Mn2In3 (P4/m)
functional: r2SCAN meta-GGA
remark: not the ground state
volume of the conventional unit cell (Z = 2): 203.0 Å³
volume per atom: 20.30 Å³

BaAg2Ge3 (P6/mmm)
functional: DFT (PBEsol)
unit-cell volume: 129.6 Å³
number of atoms in the cell: 6

Ca2Si2AsP2Cl3 (Cm)
functional: MACE-MPA-0 (machine-learned potential)
unit cell volume (20 atoms): 504.7 Å³
volume per atom: 25.24 Å³

2H-GaP
functional: WC
volume of the unit cell (Z = 2): 82.36 Å³

Ga4PN3 (P-43m)
functional: PET-MAD-S 1.6+D3(BJ) (machine-learned potential)
volume of the conventional unit cell: 105.9 Å³
number of atoms in the cell: 8

Ba3HfNb2O9 (P4/mmm)
functional: r2SCAN meta-GGA
unit-cell volume (Z = 1): 209.9 Å³

BeHgGe2P4 (I-4)
functional: DFT (PBEsol)
unit cell volume: 312.9 Å³
number of formula units Z: 2

InNbO4 (I41md)
functional: r2SCAN+rVV10
unit cell volume: 294.3 Å³
number of formula units Z: 4
volume per atom: 12.26 Å³

NaAlSe2 (R-3m)
functional: SCAN
volume of the conventional unit cell (hexagonal axes, 12 atoms): 248.3 Å³

GeZr2S3Se3 (P3m1)
functional: r2SCAN+rVV10
unit cell volume: 208.3 Å³
number of atoms in the cell: 9

Mg2PbGeAs4 (I-4)
functional: MACE-MPA-0 (machine-learned potential)
cell volume V (16 atoms): 448.1 Å³

Hf2PtNiSi2 (R3m)
functional: DFT-LDA
unit cell volume (hexagonal axes, Z = 3): 300.7 Å³
volume per atom: 16.71 Å³

Li2Ba2BeAs4 (Ibam)
functional: r2SCAN+rVV10
conventional cell volume (36 atoms): 805.0 Å³

cubic ZrO2 (Fm-3m)
functional: DFT-LDA
cell volume (12 atoms): 127.5 Å³
volume per atom: 10.62 Å³

Sc2(TeO3)3 (P6_3/m)
functional: r2SCAN meta-GGA
cell volume V (Z = 2): 472.9 Å³

La2FeScO6 (P4/mmm)
functional: DFT-LDA
cell volume V (10 atoms): 116.3 Å³

Lu3AlO6 (R-3)
functional: r2SCAN meta-GGA
volume of the conventional unit cell (hexagonal axes, 60 atoms): 747.6 Å³

AgIn2Br7 (R-3m)
functional: SevenNet-0 (machine-learned potential)
volume of the conventional unit cell (hexagonal axes): 916.9 Å³
number of atoms in the cell: 30

Li4ZnO3 (I-4m2)
functional: r2SCAN+D4
unit cell volume: 142.2 Å³
number of atoms in the cell: 16

beta-cristobalite SiO2 (I-42d)
functional: BKS (force field)
conventional cell volume: 203.1 Å³
number of atoms in the cell: 12

La3GeS2 (C2/c)
functional: r2SCAN meta-GGA
unit cell volume (Z = 4): 658.2 Å³

ordered GeS0.2Se0.8 (C2/m)
functional: PET-MAD-S 1.6 (machine-learned potential)
unit cell volume (20 atoms): 438.3 Å³

Ge (P4_32_12)
functional: DFT (PBEsol)
conventional cell volume (12 atoms): 246.1 Å³
volume per atom: 20.51 Å³

Pt2Pd2Si3Ge (Pm)
functional: DFT (PBE)
unit cell volume (8 atoms): 124.8 Å³